Calculations on Tl3Pu2SbSe6 (space group C2/m) with r2SCAN+rVV10 shifted to the HSE06 gap yield a refractive index at 589 nm in a direction 32° from the a axis of 3.72, an index of refraction at 589 nm for light polarized 13° from the c-axis of 3.81 and a refractive index for 589 nm light polarised parallel to the b-axis of 3.99.
Calculations on Ti2TaPd3Ge3 (space group Amm2) with PET-OMAD-S (machine-learned potential) yield a VRH shear modulus G of 62.39 GPa, an isotropic Young's modulus in the Voigt–Reuss–Hill (VRH) scheme of 166.6 GPa, a polycrystalline Poisson's ratio ν (Hill average) of 0.335, a longitudinal wave velocity of the polycrystalline aggregate of 5.063 km s⁻¹, a transverse elastic wave velocity in the polycrystal of 2.522 km s⁻¹ and a θ_D from the mean sound velocity of 339.3 K.